DFT results

[r2SCAN meta-GGA] NiTa2B2 (space group Immm, No. 71): B0 = 289 GPa
[r2SCAN meta-GGA] MnPd2Al2 (space group I4mm): B0 = 133 GPa